DFT results

Formula & Space group & Method & Result \\
\hline
Ba7In2P & C2/c & DFT (r2SCAN) & magnetisation 0.024 T; spin polarisation at Fermi level -36 % \\
GaZnSr$_3$AsO$_4$ & P4/nmm & DFT (r2SCAN) & net magnetic moment 0.0 μB/atom \\